Calculated properties

According to r2SCAN+rVV10, a neutral missing selenium atom in hexagonal CuNb$_{4}$Se$_{8}$ in P6$_{3}$/mmc has a M$_{tot}$(with vacancy) − M$_{tot}$(pristine) of 0.00 Bohr magnetons.